Simulation summary

crystal; space group; theory; result
Ga2GeTe4; I4, #79; r2SCAN+rVV10; "unit cell volume 422.5 Å³; number of formula units Z 2"
InSr2F7; Aem2, #39; r2SCAN; "cell volume 546.8 Å³; number of formula units Z 4"
Ga2InAs3; P63mc, #186; N12; "cell volume 292.4 Å³; number of atoms in the cell 12; volume per atom 24.36 Å³"
ZrLaSbO6; P312, #149; MACE-MPA-0 (machine-learned potential); "volume of the unit cell (9 atoms) 134.2 Å³; volume per atom 14.91 Å³"
AlGa; Pnma; PBE; "volume of the conventional unit cell 148.7 Å³; number of atoms in the cell 8; volume per atom 18.58 Å³"
Zr5HfSc2N8; I4/mmm, #139; PBEsol; "unit cell volume 370.1 Å³; number of atoms in the cell 32"
AlGa4BP6; P3m1, #156; PBEsol; "volume of the unit cell (12 atoms) 224.7 Å³; volume per atom 18.72 Å³"
Mg5ZnO6; P31m; MACE-MPA-0+D3(BJ) (machine-learned potential); "cell volume V 142.3 Å³; number of atoms in the cell 12"
monoclinic GaAlO3; C2/m; PET-MAD-S 1.6 (machine-learned potential); "volume of the unit cell 200.2 Å³; number of formula units Z 4"
HgZnSeTe; Pmm2; PBEsol; volume of the unit cell (4 atoms) 113.2 Å³
SrCd2Sb2; Pnma; r2SCAN; "cell volume (20 atoms) 613.0 Å³; volume per atom 30.65 Å³"
Ga4Cu4La3; I-43m, #217; r2SCAN; "cell volume V 440.5 Å³; number of formula units Z 2"